Calculated properties

PbFCl-type europium(III) oxychloride (EuOCl)
functional: r2SCAN
E_hull: 0.0 meV per atom
cohesive energy: 5.00 eV/atom
DOS at the Fermi level: 0.24 per eV per atom
bare electronic specific heat coefficient γ: 1.71 mJ/(mol K²)
density ρ: 6.32 g cm⁻³
experiment: density = 6.42 g/cm³

RhGa [P213, No. 198], ε_biax = -2% in the (001) plane
functional: PBEsol+DMFT
electronic specific heat coefficient: 0.840 mJ/(mol K²)

MoMnCo [Imma]
functional: r2SCAN
E_hull: 199 meV per atom
cohesive energy: 4.46 eV/atom
DOS at the Fermi level: 0.58 per eV per atom
bare electronic specific heat coefficient γ: 4.14 mJ/(mol K²)
density ρ: 9.26 g cm⁻³

Ca6Tl5Sn [Cmmm, No. 65]
functional: r2SCAN
E_hull: 9 meV per atom
cohesive energy: 2.74 eV/atom
DOS at the Fermi level: 0.46 per eV per atom
bare electronic specific heat coefficient γ: 13.0 mJ/(mol K²)
density ρ: 6.66 g cm⁻³
formation energy E_f calculated with spin–orbit coupling (SOC): -0.599 eV/atom

TaNbV2Ni2 [Amm2, No. 38]
functional: r2SCAN
E_hull: 16 meV per atom
cohesive energy: 5.70 eV/atom
DOS at the Fermi level: 0.85 per eV per atom
bare electronic specific heat coefficient γ: 12.06 mJ/(mol K²)
density ρ: 9.90 g cm⁻³
formation energy E_f calculated with spin–orbit coupling (SOC): -0.195 eV/atom

NiPtO4 [Cmmm, No. 65]
functional: r²SCAN+U
constant-volume heat capacity (Cv, 50 K): 11.4 J/(mol K)
constant-volume heat capacity (Cv, 100 K): 38.4 J/(mol K)
constant-volume heat capacity (Cv, 200 K): 82.2 J/(mol K)
constant-volume heat capacity (Cv, 298 K): 108.0 J/(mol K)
constant-volume heat capacity (Cv, 600 K): 136.2 J/(mol K)
constant-volume heat capacity (Cv, 1000 K): 144.6 J/(mol K)

Ba4IrAg2 [C2/m]
functional: r2SCAN
E_hull: 43 meV per atom
cohesive energy: 3.22 eV/atom
DOS at the Fermi level: 0.49 per eV per atom
bare electronic specific heat coefficient γ: 8.19 mJ/(mol K²)
density ρ: 5.84 g cm⁻³
formation energy E_f calculated with spin–orbit coupling (SOC): -0.201 eV/atom

CaZnGa2Al [I-4m2]
functional: r2SCAN
E_hull: 0.0 meV per atom
cohesive energy: 3.00 eV/atom
DOS at the Fermi level: 0.18 per eV per atom
bare electronic specific heat coefficient γ: 2.15 mJ/(mol K²)
density ρ: 4.73 g cm⁻³

Hf3Ni8Cu [R3m]
functional: r2SCAN
E_hull: 48 meV per atom
cohesive energy: 5.43 eV/atom
DOS at the Fermi level: 0.73 per eV per atom
bare electronic specific heat coefficient γ: 20.6 mJ/(mol K²)
density ρ: 11.5 g cm⁻³
formation energy E_f calculated with spin–orbit coupling (SOC): -0.420 eV/atom

Sr2Ir3AuSn4 [P-4m2, No. 115]
functional: r2SCAN
E_hull: 67 meV per atom
cohesive energy: 4.64 eV/atom
DOS at the Fermi level: 0.61 per eV per atom
bare electronic specific heat coefficient γ: 14.4 mJ/(mol K²)
density ρ: 10.29 g cm⁻³
formation energy E_f calculated with spin–orbit coupling (SOC): -0.490 eV/atom

KMgBi [P4/nmm, No. 129]
functional: r²SCAN+rVV10
S_vib at 50 K: 21.6 J/(mol K)
S_vib at 100 K: 53.4 J/(mol K)
S_vib at 200 K: 97.5 J/(mol K)
S_vib at 298 K: 125.7 J/(mol K)
S_vib at 600 K: 177.0 J/(mol K)
S_vib at 1000 K: 215.1 J/(mol K)

calcium selenite (CaSeO3) [Pnma, No. 62]
functional: r2SCAN
constant-volume heat capacity (Cv, 50 K): 18.0 J/(mol K)
constant-volume heat capacity (Cv, 100 K): 46.5 J/(mol K)
constant-volume heat capacity (Cv, 200 K): 80.0 J/(mol K)
constant-volume heat capacity (Cv, 298 K): 97.0 J/(mol K)
constant-volume heat capacity (Cv, 600 K): 116.0 J/(mol K)
constant-volume heat capacity (Cv, 1000 K): 121.5 J/(mol K)

cubic mercury(II) fluoride (HgF2)
functional: PBEsol
remark: doubtful
mean coefficient of linear thermal expansion at T = 300 K: 25.75 ppm/K
mean Gruneisen parameter ⟨γ⟩ (300 K): 2.914
Cp(300 K): 74.04 J/(mol K)

WMo2Ta [P4/mmm, No. 123]
functional: PBEsol
entropy at 298.15 K: 121.80 J/(mol K)

Tb3Rh4Ge13 [Pm-3n, No. 223]
functional: r2SCAN
E_hull: 75 meV per atom
DOS at the Fermi level: 0.27 per eV per atom
bare electronic specific heat coefficient γ: 12.8 mJ/(mol K²)
density ρ: 8.44 g cm⁻³

Ni4Zn3Si [P4/mmm]
functional: r²SCAN, harmonic, at constant volume
r2SCAN harmonic phonon heat capacity at 298 K: 184.0 J/(mol K)

Ca23PbGe4O32 [Cmmm, No. 65]
functional: r²SCAN, harmonic, at constant volume
r2SCAN harmonic phonon heat capacity at 298 K: 1224 J/(mol K)

ScCuIn [Pmma, No. 51]
functional: r2SCAN
E_hull: 8 meV per atom
cohesive energy: 3.86 eV/atom
DOS at the Fermi level: 0.34 per eV per atom
bare electronic specific heat coefficient γ: 2.40 mJ/(mol K²)
density ρ: 6.66 g cm⁻³

La6Se5 [C2/m]
functional: r²SCAN+rVV10
E_hull: 48 meV per atom
cohesive energy: 5.55 eV/atom
DOS at the Fermi level: 0.61 per eV per atom
bare electronic specific heat coefficient γ: 15.7 mJ/(mol K²)
density ρ: 6.14 g cm⁻³

ZrNi4Ga [F-43m]
functional: r2SCAN
E_hull: 36 meV per atom
cohesive energy: 4.93 eV/atom
DOS at the Fermi level: 0.81 per eV per atom
bare electronic specific heat coefficient γ: 11.40 mJ/(mol K²)
density ρ: 8.62 g cm⁻³

YTiCu [P4/nmm, No. 129], same cell size and shape as YScCu
functional: PBEsol+DMFT
electronic specific heat coefficient: 9.357 mJ/(mol K²)

CaCu3Sn4O12 [Im-3, No. 204]
functional: a learned potential, harmonic, on a structure that the potential relaxed and DFT didn't
upper-to-lower edge frequency ratio of the lowest phonon band gap (machine-learning potential, 1 if no gap): 1.13
EZP (ML potential): 67.4 meV per atom
vibrational contribution to the entropy at T = 298 K (ML potential): 380 J/(mol K)

Zn3BeSi2O8 [R3, No. 146]
functional: first-order quasi-harmonic phonons in HSE06 (with r²SCAN's k-mesh correction)
mean linear thermal expansivity αV/3 at 300 K from HSE06: 2.2 ppm/K
mean linear thermal expansion coefficient from 300 to 1000 K calculated with HSE06: 3.9 ppm/K
average Grüneisen parameter at 300 K (HSE06): 0.38
HSE06 thermal pressure coefficient at 300 K: 0.90 MPa/K
HSE06 bulk modulus (Reuss average) at 300 K: 139.6 GPa
heat capacity at constant pressure at 300 K by HSE06: 234 J/(mol K)

VFePt [Cmcm, No. 63]
functional: r2SCAN
E_hull: 83 meV per atom
cohesive energy: 5.38 eV/atom
DOS at the Fermi level: 0.61 per eV per atom
bare electronic specific heat coefficient γ: 4.32 mJ/(mol K²)
density ρ: 12.1 g cm⁻³
formation energy E_f calculated with spin–orbit coupling (SOC): -0.372 eV/atom